crystal	symmetry	method	remark	result
monoclinic AgO	-	r2SCAN+SOC	The undoped crystal's own electrons and holes change the coefficient by 10 μV/K or more up to 10¹⁹ per cm³ at 300 K, up to 10²⁰ at 600 K and up to 10²¹ at 900 K, and the second set's often at heavier doping and lower temperature too. Those values, of which some even have their sign reversed, hang on the gap, and on giving electrons and holes the same relaxation time. r2SCAN usually makes a gap too narrow. HSE06 gives these bands a gap of 0.84 eV	thermoelectric power of the undoped crystal along its lowest-resistivity direction at 300 K -371 uV/K; thermoelectric power of the undoped crystal along its lowest-resistivity direction at 600 K -227 uV/K; thermoelectric power of the undoped crystal along its lowest-resistivity direction at 900 K -164 uV/K; Seebeck coefficient α without doping (second most conductive axis, T = 300 K) 49 uV/K; Seebeck coefficient α without doping (second most conductive axis, T = 600 K) 55 uV/K; Seebeck coefficient α without doping (second most conductive axis, T = 900 K) 46 uV/K
YWB4	#55	HSE06+SOC	-	Seebeck tensor component Scc at 300 K without doping 336 uV/K; Seebeck tensor component Scc at 600 K without doping 169 uV/K; Seebeck tensor component Scc at 900 K without doping 94 uV/K
Cd2OTe	#122	r2SCAN+SOC	The undoped crystal's own electrons and holes change the coefficient by 10 μV/K or more up to 10²⁰ per cm³ at 300 K, up to 10²⁰ at 600 K and up to 10²¹ at 900 K, and the second set's often at heavier doping and lower temperature too. Those values, of which some even have their sign reversed, hang on the gap, and on giving electrons and holes the same relaxation time. r2SCAN usually makes a gap too narrow. HSE06 gives these bands a gap of 0.41 eV	undoped a-axis Seebeck coefficient at 300 K -82 uV/K; undoped a-axis Seebeck coefficient at 600 K -80 uV/K; undoped a-axis Seebeck coefficient at 900 K -82 uV/K; Seebeck tensor component Scc at 300 K without doping -64 uV/K; Seebeck tensor component Scc at 600 K without doping -53 uV/K; Seebeck tensor component Scc at 900 K without doping -52 uV/K
chalcopyrite AgAlTe2	-	r2SCAN+SOC	-	S_undoped(900 K) -541 uV/K
ThReB4	Cmmm	r2SCAN+SOC	The undoped crystal's own electrons and holes change the coefficient by 10 μV/K or more up to 10²¹ per cm³ at 300 K, up to 10²¹ at 600 K and up to 10²¹ at 900 K, and the second set's often at heavier doping and lower temperature too. Those values, of which some even have their sign reversed, hang on the overlap, and on giving electrons and holes the same relaxation time. r2SCAN can close a real gap. HSE06 gives these bands no gap	undoped a-axis Seebeck coefficient at 300 K -10 uV/K; undoped a-axis Seebeck coefficient at 600 K -17 uV/K; undoped a-axis Seebeck coefficient at 900 K -21 uV/K; undoped thermopower at 300 K with ∇T along b 2 uV/K; undoped thermopower at 600 K with ∇T along b 5 uV/K; undoped thermopower at 900 K with ∇T along b 5 uV/K
PdO2	#58	r2SCAN+SOC	The undoped crystal's own electrons and holes change the coefficient by 10 μV/K or more up to 10²⁰ per cm³ at 600 K and up to 10²¹ at 900 K, and the second set's often at heavier doping and lower temperature too. Those values, of which some even have their sign reversed, hang on the gap, and on giving electrons and holes the same relaxation time. r2SCAN usually makes a gap too narrow. HSE06 gives these bands a gap of 1.41 eV	undoped a-axis Seebeck coefficient at 300 K -34 uV/K; undoped a-axis Seebeck coefficient at 600 K -109 uV/K; undoped a-axis Seebeck coefficient at 900 K -129 uV/K; undoped thermopower at 300 K with ∇T along b 267 uV/K; undoped thermopower at 600 K with ∇T along b 41 uV/K; undoped thermopower at 900 K with ∇T along b -17 uV/K
MgPtAu2O4	#10	r2SCAN+SOC	The undoped crystal's own electrons and holes change the coefficient by 10 μV/K or more up to 10¹⁹ per cm³ at 300 K, up to 10¹⁹ at 600 K and up to 10²⁰ at 900 K, and the second set's often at heavier doping and lower temperature too. Those values hang on the gap, and on giving electrons and holes the same relaxation time. r2SCAN usually makes a gap too narrow. HSE06 gives these bands a gap of 0.75 eV	S_undoped(300 K) 64 uV/K; S_undoped(600 K) 32 uV/K; S_undoped(900 K) 15 uV/K